Computed values

With r2SCAN, we obtain for chalcopyrite zinc silicon nitride a mean LO phonon frequency ωLO of 94 meV.
Calculations on Ba2 Bi1 In1 Se5 in No. 36 with r2SCAN+SOC yield an intrinsic S at T = 900 K (DOS scattering model) of -554 μV/K.
With HSE06, we obtain for diffusion of interstitial germanium in fluorite-type calcium fluoride (2+ charge state) (remark: r2SCAN's barrier changed by -0.34 eV from the smaller supercell to the larger, so it may not be converged in the cell's size) a migration barrier for 3D percolation of 1.93 eV.
With r2SCAN, we obtain for CoAlS3 in Pnma an enthalpy of formation of -0.82 eV/atom.
Calculations on Cd on In's site next to O on P's site in zinc-blende InP in F-43m with r2SCAN yield a lowest energy found relative to the nearest-neighbour configuration for defects 4.9 Å apart in charge state 0 of 0.49 eV.
Calculations on C2 N1 Nb8 in No. 12 with r2SCAN yield a zz component of the C electric-field-gradient tensor in its principal axis system of 1.34 ×10²¹ V/m², a C quadrupolar asymmetry parameter ηQ of 0.87, a zz component of the N electric-field-gradient tensor in its principal axis system of -1.64 ×10²¹ V/m², a N quadrupolar asymmetry parameter ηQ of 0.38, a N quadrupolar coupling constant CQ (absolute value) of 0.811 MHz and a highest NQR transition frequency for N of 0.685 MHz.
Calculations on Ba6Bi2SbAs in P21/c with r2SCAN+rVV10 yield a dNN(Ba–As) of 3.20 Å, a dNN(Ba–Sb) of 3.37 Å and a dNN(Ba–Bi) of 3.51 Å.
Calculations on Hf1 Mo1 O6 Pa1 in No. 163 with HSE06 yield a highest Mo on-site moment magnitude within atom-centered spheres of 1.84 μB.
Calculations on Ga1 Hf4 Pt1 in No. 124 with r2SCAN yield a mean atoms-in-molecules (AIM) basin volume for Hf of 18.3 Å^3, a mean atoms-in-molecules (AIM) basin volume for Pt of 23.6 Å^3 and a mean atoms-in-molecules (AIM) basin volume for Ga of 21.5 Å^3.
With HSE06, we obtain for F on O's site in cubic Sc2O3 in Ia-3 an emission bandwidth at 300 K for hole capture by a center of charge 0 of 0.69 eV.
With r2SCAN+U, we obtain for Ir1 Ni1 O6 Sr1 in No. 149 an average iridium spin moment with its induced spin polarisation included of 3 μB.
With HSE06+SOC, we obtain for holes in Ba2SrCaTe4 in P2/m a peak relaxation-time-normalized power factor at 300 K of 5.5 ×10¹⁰ W/(m K² s), a peak relaxation-time-normalized power factor at 600 K of 15 ×10¹⁰ W/(m K² s) and a peak relaxation-time-normalized power factor at 900 K of 26 ×10¹⁰ W/(m K² s).
With r2SCAN, we obtain for C1 Sn1 Ti3 in No. 63 a L* (CIELAB colour) of 74, a CIE 1976 a* coordinate of -3, a CIELAB b* of 0.00 and a chroma C* of 3.
Calculations on Pd7 Pt1 in No. 225 with r2SCAN+SOC yield an orbital magnetic moment of platinum with spins along the a axis of 0.200 μB.
With r2SCANh, we obtain for Ba2 Fe1 Mn1 Ni1 O10 Sm2 Zn1 in No. 115 a mean atomic volume of 13.0 A^3/atom.
Calculations on the Al4 Ga1 Pt1(1 1 0) surface in No. 141 (4.2 Å thick film) with r2SCAN+SOC yield a workfunction of 4.55 eV.